hexagonal Sr3Ag2S4 (P6_3mc) / r2SCAN+rVV10 / volume of the conventional unit cell (Z = 2): 438.7 Å³ / volume per atom: 24.37 Å³
tetragonal BeTe (beryllium telluride) (P4_2/mnm) / PBEsol / unit cell volume (Z = 4): 185.8 Å³
CoCuAl5 (Cm) / EAM (force field) / cell volume (Z = 2): 212.3 Å³
W2InGaO8 (Imm2) / HSE06 / volume of the unit cell: 270.1 Å³ / number of formula units Z: 2
trigonal MgZn4CoO6 (P3m1) / PBE (remark: not the ground state) / unit cell volume (12 atoms): 146.9 Å³
rhombohedral LiZrS2 (R-3m) / r2SCAN+rVV10 / volume of the conventional unit cell (hexagonal axes, 12 atoms): 209.4 Å³ / volume per atom: 17.45 Å³
tetragonal CaSc16Al47 (I4/mmm) / r²SCAN / conventional cell volume (Z = 2): 2221 Å³
SiTe (P63mc) / r2SCAN+rVV10 / volume of the unit cell: 124.2 Å³ / number of atoms in the cell: 4
orthorhombic V6Cr5In (Immm) / SevenNet-l3i5 (machine-learned potential) / cell volume (Z = 2): 322.9 Å³
triclinic C12H14N4O6Zn (P-1) / r2SCAN+D4 / volume of the unit cell: 347.4 Å³ / number of atoms in the cell: 37 / volume per atom: 9.389 Å³
wurtzite CdS (P63mc) / PBE / unit-cell volume: 104.2 Å³ / number of atoms in the cell: 4 / volume per atom: 26.04 Å³
tetragonal BaSr2TiO5 (P4/mmm) / r²SCAN / volume of the unit cell (Z = 1): 138.4 Å³ / volume per atom: 15.38 Å³
hexagonal NbMoRuC (P-6m2) / r²SCAN / volume of the conventional unit cell (8 atoms): 106.5 Å³
triclinic PbPt2O4 (P-1) / r²SCAN / unit-cell volume: 186.6 Å³ / number of atoms in the cell: 14
monoclinic Cd2SbAsS4Br2 (Cm) / r2SCAN+rVV10+SOC / unit cell volume (Z = 2): 479.4 Å³ / volume per atom: 23.97 Å³
InAl3Sb4 (R3m) / HISS / unit-cell volume (hexagonal axes): 727.1 Å³ / number of formula units Z: 3